Calculated properties

Task: estimate the DFT-r2SCAN result for Ti6Mn5Fe (space group Immm).
Answer: hull distance 6 meV atom⁻¹, E_coh 4.21 eV per atom, D(EF) 0.84 per eV per atom, unenhanced Sommerfeld coefficient γ 23.8 mJ/(mol K²) and density ρ 6.22 g/cm³

Task: estimate the DFT-r2SCAN result for AuIrHf₂ (space group P4/mmm).
Answer: hull distance 115 meV atom⁻¹, E_coh 6.52 eV per atom, D(EF) 0.70 per eV per atom, unenhanced Sommerfeld coefficient γ 6.56 mJ/(mol K²), density ρ 16.85 g/cm³ and DFT+SOC formation energy -0.720 eV per atom

Task: estimate the DFT-r2SCAN result for Al₃GaAu₂Ca₂ (space group Cm).
Answer: hull distance 44 meV atom⁻¹, E_coh 3.70 eV per atom, D(EF) 0.28 per eV per atom, unenhanced Sommerfeld coefficient γ 5.28 mJ/(mol K²), density ρ 6.53 g/cm³ and DFT+SOC formation energy -0.647 eV per atom

Q: What does DFT-r2SCAN give for CuFeZr₂ (space group Fm3̄m)?
A: The hull distance is 89 meV atom⁻¹, the E_coh is 5.06 eV per atom, the D(EF) is 0.74 per eV per atom, the unenhanced Sommerfeld coefficient γ is 6.96 mJ/(mol K²) and the density ρ is 7.39 g/cm³.

Task: estimate the r2SCAN+rVV10 result for Bi₂ScBa (space group C2/m).
Answer: hull distance 91 meV atom⁻¹, E_coh 3.78 eV per atom, D(EF) 0.28 per eV per atom, unenhanced Sommerfeld coefficient γ 2.60 mJ/(mol K²), density ρ 6.98 g/cm³ and DFT+SOC formation energy -0.882 eV per atom

Task: estimate the DFT-r2SCAN result for CoIn2Sn (space group Cmcm).
Answer: hull distance 93 meV atom⁻¹, E_coh 3.11 eV per atom, D(EF) 0.36 per eV per atom, unenhanced Sommerfeld coefficient γ 3.40 mJ/(mol K²), density ρ 7.72 g/cm³ and DFT+SOC formation energy 0.084 eV per atom

Task: estimate the DFT-r2SCAN result for Mn₂EuP₂ (space group P3̄m1).
Answer: hull distance 0.0 meV atom⁻¹, E_coh 4.10 eV per atom, D(EF) 0.43 per eV per atom, unenhanced Sommerfeld coefficient γ 5.05 mJ/(mol K²) and density ρ 5.40 g/cm³

Q: What does DFT-r2SCAN give for Ca2Ag6Sn (space group C2/m)?
A: The hull distance is 53 meV atom⁻¹, the E_coh is 2.98 eV per atom, the D(EF) is 0.30 per eV per atom, the unenhanced Sommerfeld coefficient γ is 6.30 mJ/(mol K²), the density ρ is 7.20 g/cm³ and the DFT+SOC formation energy is -0.245 eV per atom.

When YRh4B4 (P42/nmc) is measured, the Sommerfeld coefficient is 27.99 mJ/(mol K²) (CeCo4B4 type, heat capacity).
Q: What does DFT-r2SCAN give for YRh4B4 (space group P42/nmc)?
A: The hull distance is 19 meV atom⁻¹, the E_coh is 6.27 eV per atom, the D(EF) is 0.47 per eV per atom, the unenhanced Sommerfeld coefficient γ is 9.99 mJ/(mol K²) and the density ρ is 8.64 g/cm³.

Q: What does DFT-r2SCAN give for Al₂Pd₂Ca₃ (space group Pbcm)?
A: The hull distance is 0.0 meV atom⁻¹, the E_coh is 3.75 eV per atom, the D(EF) is 0.46 per eV per atom, the unenhanced Sommerfeld coefficient γ is 7.63 mJ/(mol K²) and the density ρ is 3.93 g/cm³.

Task: estimate the DFT-r2SCAN result for Zn₃Ni₄Mn (space group R3̄m).
Answer: hull distance 16 meV atom⁻¹, E_coh 3.53 eV per atom, D(EF) 0.29 per eV per atom, unenhanced Sommerfeld coefficient γ 5.52 mJ/(mol K²) and density ρ 8.58 g/cm³

Q: What does r2SCAN+U give for NiAcSrO₄ (space group I4mm)?
A: The hull distance is 0.0 meV atom⁻¹, the D(EF) is 0.13 per eV per atom, the unenhanced Sommerfeld coefficient γ is 2.10 mJ/(mol K²), the density ρ is 7.62 g/cm³ and the DFT+SOC formation energy is -2.642 eV per atom.

Q: What does DFT-r2SCAN give for Zn₂Pd₃Zr₃ (space group P6₃/mcm)?
A: The hull distance is 36 meV atom⁻¹, the E_coh is 4.62 eV per atom, the D(EF) is 0.85 per eV per atom, the unenhanced Sommerfeld coefficient γ is 16.08 mJ/(mol K²) and the density ρ is 8.49 g/cm³.

Q: What does r2SCAN+rVV10 give for MnBa₃As₃ (space group Cmce)?
A: The hull distance is 65 meV atom⁻¹, the E_coh is 3.94 eV per atom, the D(EF) is 0.36 per eV per atom, the unenhanced Sommerfeld coefficient γ is 5.88 mJ/(mol K²) and the density ρ is 5.06 g/cm³.

Q: What does DFT-r2SCAN give for TiAuGa (space group Cmcm)?
A: The hull distance is 69 meV atom⁻¹, the E_coh is 4.07 eV per atom, the D(EF) is 0.38 per eV per atom, the unenhanced Sommerfeld coefficient γ is 2.64 mJ/(mol K²), the density ρ is 10.66 g/cm³ and the DFT+SOC formation energy is -0.436 eV per atom.

Task: estimate the DFT-r2SCAN result for Ca3Ag2In (space group Cmmm).
Answer: hull distance 20 meV atom⁻¹, E_coh 2.78 eV per atom, D(EF) 0.49 per eV per atom, unenhanced Sommerfeld coefficient γ 6.84 mJ/(mol K²) and density ρ 4.78 g/cm³

Task: estimate the DFT-r2SCAN result for InNb₂Ta₃ (space group C2/m).
Answer: hull distance 62 meV atom⁻¹, E_coh 6.51 eV per atom, D(EF) 0.86 per eV per atom, unenhanced Sommerfeld coefficient γ 12.18 mJ/(mol K²), density ρ 12.56 g/cm³ and DFT+SOC formation energy 0.006 eV per atom

Q: What does DFT-r2SCAN give for Ta2MoCo (space group Fm-3m)?
A: The hull distance is 56 meV atom⁻¹, the E_coh is 6.71 eV per atom, the D(EF) is 0.57 per eV per atom, the unenhanced Sommerfeld coefficient γ is 5.40 mJ/(mol K²), the density ρ is 13.76 g/cm³ and the DFT+SOC formation energy is -0.156 eV per atom.

Task: estimate the r2SCAN+rVV10 result for Bi₂TlRbCs₄ (space group P6̄m2).
Answer: hull distance 84 meV atom⁻¹, E_coh 1.83 eV per atom, D(EF) 0.52 per eV per atom, unenhanced Sommerfeld coefficient γ 9.76 mJ/(mol K²), density ρ 5.11 g/cm³ and DFT+SOC formation energy -0.432 eV per atom

When CePd2Ga (Pnma) is measured, the Sommerfeld coefficient is 63.2 mJ/(mol K²) (YPd2Si type, single crystal, in the antiferromagnetic state).
Q: What does DFT-r2SCAN give for CePd2Ga (space group Pnma)?
A: The hull distance is 0.0 meV atom⁻¹, the E_coh is 4.61 eV per atom, the D(EF) is 0.67 per eV per atom, the unenhanced Sommerfeld coefficient γ is 6.36 mJ/(mol K²) and the density ρ is 9.07 g/cm³.

Q: What does DFT-r2SCAN give for BiPd₁₅Sc₄ (space group P4/mmm)?
A: The hull distance is 1 meV atom⁻¹, the E_coh is 4.74 eV per atom, the D(EF) is 0.45 per eV per atom, the unenhanced Sommerfeld coefficient γ is 21.2 mJ/(mol K²), the density ρ is 10.31 g/cm³ and the DFT+SOC formation energy is -0.732 eV per atom.

Q: What does DFT-r2SCAN give for TaTi₂B (space group Cmcm)?
A: The hull distance is 90 meV atom⁻¹, the E_coh is 6.25 eV per atom, the D(EF) is 0.83 per eV per atom, the unenhanced Sommerfeld coefficient γ is 7.84 mJ/(mol K²), the density ρ is 8.42 g/cm³ and the DFT+SOC formation energy is -0.369 eV per atom.

Q: What does DFT-r2SCAN give for AuAgMn (space group I4mm)?
A: The hull distance is 64 meV atom⁻¹, the E_coh is 3.34 eV per atom, the D(EF) is 0.34 per eV per atom, the unenhanced Sommerfeld coefficient γ is 2.37 mJ/(mol K²), the density ρ is 11.91 g/cm³ and the DFT+SOC formation energy is -0.174 eV per atom.

Task: estimate the DFT-r2SCAN result for Nb3Fe5B2 (space group P4/mbm).
Answer: hull distance 172 meV atom⁻¹, E_coh 5.68 eV per atom, D(EF) 0.33 per eV per atom, unenhanced Sommerfeld coefficient γ 7.7 mJ/(mol K²) and density ρ 8.37 g/cm³